compound & symmetry & theory & result \\
\hline
yttrium zirconium indium nitride (Y$_{2}$ZrInN) & P4/mmm, tetragonal & r2SCAN & Y 4d partial density of states at the Fermi level per eV per Y atom 0.50; Zr 4d partial density of states at the Fermi level per eV per Zr atom 0.72; In 5s partial density of states at the Fermi level per eV per In atom 0.005; In 5p partial density of states at the Fermi level per eV per In atom 0.050; N 2p partial density of states at the Fermi level per eV per N atom 0.045 \\
lanthanum iron antimonide (La$_{12}$Fe$_{6}$Sb) & Im$\bar{3}$, cubic & r2SCAN & La 5d partial density of states at the Fermi level per eV per La atom 0.88; La 4f partial density of states at the Fermi level per eV per La atom 0.096; Fe 3d partial density of states at the Fermi level per eV per Fe atom 0.64; Sb 5s partial density of states at the Fermi level per eV per Sb atom 0.036; Sb 5p partial density of states at the Fermi level per eV per Sb atom 0.19 \\
MnAgZn2 & Fm-3m & r2SCAN & Mn 3d partial density of states at the Fermi level per eV per Mn atom 0.53; Ag 4d partial density of states at the Fermi level per eV per Ag atom 0.059; Zn 3d partial density of states at the Fermi level per eV per Zn atom 0.006 \\
intermetallic ScPdPtGa & F$\bar{4}$3m, cubic & r2SCAN & Sc 3d partial density of states at the Fermi level per eV per Sc atom 0.49; Pd 4d partial density of states at the Fermi level per eV per Pd atom 0.27; Pt 5d partial density of states at the Fermi level per eV per Pt atom 0.29; Ga 4s partial density of states at the Fermi level per eV per Ga atom 0.067; Ga 4p partial density of states at the Fermi level per eV per Ga atom 0.46 \\
niobium ruthenium germanide (NbRuGe) & Pnma, orthorhombic & r2SCAN & Nb 4d partial density of states at the Fermi level per eV per Nb atom 1.03; Ru 4d partial density of states at the Fermi level per eV per Ru atom 0.94; Ge 4s partial density of states at the Fermi level per eV per Ge atom 0.014; Ge 4p partial density of states at the Fermi level per eV per Ge atom 0.12 \\
lutetium tin oxide (Lu$_{5}$Sn$_{3}$O) & I4/mcm, tetragonal & r2SCAN & Lu 5d partial density of states at the Fermi level per eV per Lu atom 0.58; Lu 4f partial density of states at the Fermi level per eV per Lu atom 0.001; Sn 5s partial density of states at the Fermi level per eV per Sn atom 0.008; Sn 5p partial density of states at the Fermi level per eV per Sn atom 0.089; O 2p partial density of states at the Fermi level per eV per O atom 0.031 \\
silver zinc tin telluride (Ag$_{2}$ZnSnTe$_{4}$) & I$\bar{4}$2m, tetragonal & r2SCAN+rVV10 & Ag 4d partial density of states at the Fermi level per eV per Ag atom 0.007; Zn 3d partial density of states at the Fermi level per eV per Zn atom 0.001; Sn 5s partial density of states at the Fermi level per eV per Sn atom 0.001; Sn 5p partial density of states at the Fermi level per eV per Sn atom 0.00; Te 5s partial density of states at the Fermi level per eV per Te atom 0.00; Te 5p partial density of states at the Fermi level per eV per Te atom 0.018 \\
NdS (neodymium monosulfide) & Fm$\bar{3}$m, cubic & r2SCAN & Nd 5d partial density of states at the Fermi level per eV per Nd atom 0.75; S 3p partial density of states at the Fermi level per eV per S atom 0.083 \\
thulium manganese germanide (TmMn$_{2}$Ge$_{2}$) & I4/mmm, tetragonal & r2SCAN & Tm 5d partial density of states at the Fermi level per eV per Tm atom 0.62; Mn 3d partial density of states at the Fermi level per eV per Mn atom 0.66; Ge 4s partial density of states at the Fermi level per eV per Ge atom 0.029; Ge 4p partial density of states at the Fermi level per eV per Ge atom 0.18 \\
hafnium zirconium aluminum antimonide (Hf$_{3}$Zr$_{3}$AlSb$_{2}$) & P$\bar{6}$2m, hexagonal & r2SCAN & Hf 5d partial density of states at the Fermi level per eV per Hf atom 0.31; Zr 4d partial density of states at the Fermi level per eV per Zr atom 0.51; Al 3p partial density of states at the Fermi level per eV per Al atom 0.070; Sb 5s partial density of states at the Fermi level per eV per Sb atom 0.001; Sb 5p partial density of states at the Fermi level per eV per Sb atom 0.053 \\
intermetallic HfPtCu & Cmcm, orthorhombic & r2SCAN & Hf 5d partial density of states at the Fermi level per eV per Hf atom 0.50; Pt 5d partial density of states at the Fermi level per eV per Pt atom 0.13; Cu 3d partial density of states at the Fermi level per eV per Cu atom 0.091 \\
intermetallic BaLa$_{2}$Ni & R3m, rhombohedral & r2SCAN & Ba 5d partial density of states at the Fermi level per eV per Ba atom 1.00; La 5d partial density of states at the Fermi level per eV per La atom 0.98; La 4f partial density of states at the Fermi level per eV per La atom 0.081; Ni 3d partial density of states at the Fermi level per eV per Ni atom 0.13 \\
molybdenum silicide (MoSi) & P4/nmm, tetragonal & r2SCAN & Mo 4d partial density of states at the Fermi level per eV per Mo atom 0.48; Si 3p partial density of states at the Fermi level per eV per Si atom 0.076 \\
intermetallic Sr$_{5}$In$_{2}$Ga & Pbam, orthorhombic & r2SCAN & Sr 4d partial density of states at the Fermi level per eV per Sr atom 0.38; In 5s partial density of states at the Fermi level per eV per In atom 0.024; In 5p partial density of states at the Fermi level per eV per In atom 0.69; Ga 4s partial density of states at the Fermi level per eV per Ga atom 0.014; Ga 4p partial density of states at the Fermi level per eV per Ga atom 0.57 \\
sodium plutonium vanadium sulfide (Na$_{3}$Pu$_{3}$VS$_{8}$) & R$\bar{3}$m, rhombohedral & r2SCAN & Pu 6d partial density of states at the Fermi level per eV per Pu atom 0.035; Pu 5f partial density of states at the Fermi level per eV per Pu atom 2.36; V 3d partial density of states at the Fermi level per eV per V atom 0.14; S 3p partial density of states at the Fermi level per eV per S atom 0.024 \\
sodium silver bromide (NaAg$_{2}$Br$_{4}$) & Imma, orthorhombic & r2SCAN+rVV10 & Ag 4d partial density of states at the Fermi level per eV per Ag atom 0.65; Br 4p partial density of states at the Fermi level per eV per Br atom 0.68 \\